Computed values

r2SCAN meta-GGA run on Sn2In2Ba3 [C2/m] finished: nearest-neighbour bond length d(In–Sn) = 2.88 Å, nearest-neighbour bond length d(Ba–In) = 3.58 Å, nearest-neighbour bond length d(Ba–Sn) = 3.58 Å
r2SCAN meta-GGA run on SnRhPt2 [P4/mmm] finished: n(Pt 5d) per atom summed over filled states = 9.0, Pt 5d-band center vs. E_F (occupied states) = -3.50 eV, n(Rh 4d) per atom summed over filled states = 8.4, Rh 4d-band center vs. E_F (occupied states) = -2.33 eV, n(Sn 5s) per atom summed over filled states = 1.4, Sn 5s-band center vs. E_F (occupied states) = -7.88 eV
r²SCAN+rVV10 run on TcHICl6 [P1] finished: electron effective mass = 22.00 mₑ
r2SCAN meta-GGA run on RaGeO3 [P212121] finished: energy above the convex hull = 5 meV/atom, E_coh = 5.20 eV/atom, calculated density = 6.34 g cm⁻³, E_form (SOC) = -2.430 eV/atom